{"compound": "CuGa2PSe2", "space_group": "No. 119", "method": "PBEsol", "unit cell volume (12 atoms) [Å³]": 252.1}
{"compound": "Fe2MnS4", "space_group": "No. 160", "method": "r2SCAN", "unit cell volume (hexagonal axes) [Å³]": 756.0, "number of atoms in the cell": 42, "volume per atom [Å³]": 18.00}
{"compound": "Cs3Pr2TbTe6", "space_group": "C2/m", "method": "r2SCAN+rVV10", "unit cell volume [Å³]": 979.2, "number of atoms in the cell": 24}
{"compound": "CaRh3Si2", "space_group": "No. 191", "method": "r2SCAN", "unit cell volume (Z = 1) [Å³]": 96.54}
{"compound": "B2 MgPd", "method": "PBEsol", "unit cell volume (2 atoms) [Å³]": 31.04}
{"compound": "EuGdLiSe3", "space_group": "No. 12", "method": "r2SCAN+rVV10", "unit cell volume (Z = 4) [Å³]": 594.7}
{"compound": "PuNi4Cd", "space_group": "F-43m", "method": "r2SCAN", "unit cell volume (24 atoms) [Å³]": 343.0, "volume per atom [Å³]": 14.29}
{"compound": "F2SSeZn2", "space_group": "No. 1", "method": "r2SCAN", "unit cell volume [Å³]": 121.9, "number of atoms in the cell": 6, "volume per atom [Å³]": 20.31}
{"compound": "Pt15CuZn4", "space_group": "P4/mmm", "method": "r2SCAN", "unit cell volume [Å³]": 294.2, "number of formula units Z": 1}
{"compound": "AlCu", "space_group": "No. 123", "method": "PBEsol", "unit cell volume (Z = 1) [Å³]": 26.15}
{"compound": "Ag2HgSiSTe3", "space_group": "Cm", "method": "HSE06", "unit cell volume (Z = 2) [Å³]": 477.7}
{"compound": "Mg3Pd7", "space_group": "No. 12", "method": "r2SCAN", "unit cell volume (Z = 2) [Å³]": 305.6}
{"compound": "Li4NpTe8Y3", "space_group": "No. 166", "method": "r2SCAN+rVV10", "unit cell volume (hexagonal axes, Z = 3) [Å³]": 1381}
{"compound": "Ba2Ga3Si", "space_group": "No. 187", "method": "r2SCAN", "unit cell volume (Z = 1) [Å³]": 167.0}
{"compound": "MgSb5", "space_group": "No. 12", "method": "r2SCAN+rVV10", "unit cell volume [Å³]": 761.0, "number of atoms in the cell": 24}
{"compound": "AgGa2Ti", "space_group": "No. 123", "method": "PET-OMat-S (machine-learned potential)", "unit cell volume (4 atoms) [Å³]": 65.42, "volume per atom [Å³]": 16.35}
{"compound": "FeNi9Zr2", "space_group": "No. 123", "method": "EAM (force field)", "unit cell volume [Å³]": 145.5, "number of atoms in the cell": 12}
{"compound": "Hg4MgTe5", "space_group": "No. 119", "method": "HSE06", "unit cell volume (20 atoms) [Å³]": 701.2}
{"compound": "Cs2O6RbRh", "space_group": "No. 225", "method": "rev-vdW-DF2", "unit cell volume (Z = 4) [Å³]": 759.1, "volume per atom [Å³]": 18.98}
{"compound": "PtCu3", "space_group": "Pmmm", "method": "r2SCAN", "unit cell volume (4 atoms) [Å³]": 50.15, "volume per atom [Å³]": 12.54}
{"compound": "YVI5", "space_group": "C2/m", "method": "r2SCAN+U+rVV10", "unit cell volume (28 atoms) [Å³]": 1059}
{"compound": "Pb5S4Se", "space_group": "No. 12", "method": "PBE", "unit cell volume (20 atoms) [Å³]": 552.5, "volume per atom [Å³]": 27.63}
{"compound": "Al7Ge2Si7", "space_group": "No. 156", "method": "MACE-MPA-0 (machine-learned potential)", "unit cell volume (Z = 1) [Å³]": 367.1}
{"compound": "Al2GaInO6", "space_group": "No. 15", "method": "r2SCAN", "unit cell volume (40 atoms) [Å³]": 463.2}
{"compound": "Cd2GeP4Sn", "space_group": "No. 82", "method": "r2SCANh", "unit cell volume [Å³]": 381.0, "number of atoms in the cell": 16}
{"compound": "NbZn6Zr", "space_group": "No. 38", "method": "MACE-MPA-0 (machine-learned potential)", "unit cell volume (Z = 6) [Å³]": 770.1}
{"compound": "B4FePd3", "space_group": "No. 6", "method": "PBEsol", "unit cell volume (Z = 1) [Å³]": 76.51}
{"compound": "Ba2ZrTe4", "space_group": "I4/mmm", "method": "PBEsol", "unit cell volume (Z = 2) [Å³]": 523.3, "volume per atom [Å³]": 37.38}
{"compound": "CaHBr", "space_group": "P4/nmm", "method": "HSE06+D3", "unit cell volume (Z = 2) [Å³]": 109.9}
{"compound": "AuSnInSe3", "space_group": "Cmcm", "method": "r2SCAN", "unit cell volume (24 atoms) [Å³]": 619.3}
{"compound": "Sc3Cu2Cd", "space_group": "P4/mmm", "method": "PBEsol", "unit cell volume (Z = 1) [Å³]": 108.3}
{"compound": "Al4In2O9", "space_group": "No. 165", "method": "r2SCAN", "unit cell volume [Å³]": 294.9, "number of formula units Z": 2}